| Formula | Space group | Method | Remark | σ/τ (undoped, 300 K) [×10¹⁸ per Ω m s] | σ/τ (undoped, 600 K) [×10¹⁸ per Ω m s] | σ/τ (undoped, 900 K) [×10¹⁸ per Ω m s] |
|---|---|---|---|---|---|---|
| hafnium silicon selenide | P4/nmm, no. 129 | r2SCAN+SOC | The undoped crystal's own electrons and holes change the coefficient by 10 μV/K or more up to 10²¹ per cm³ at 300 K, up to 10²¹ at 600 K and up to 10²¹ at 900 K, and the second set's often at heavier doping and lower temperature too. Those values, of which some even have their sign reversed, hang on the overlap, and on giving electrons and holes the same relaxation time. r2SCAN can close a real gap. HSE06 gives these bands no gap | 230 | 230 | 230 |